[r2SCAN] PdAg2Au (P4/mmm): average interband dielectric loss factor ε″ over the 800–2500 nm band = 15
[r2SCAN] Zr2HfP (Cmcm): absorption cross section per unit volume of a small sphere in water from 400 to 700 nm = 13 μm²/μm³, absorption cross section per unit volume of a small sphere in water from 700 to 1350 nm = 3.9 μm²/μm³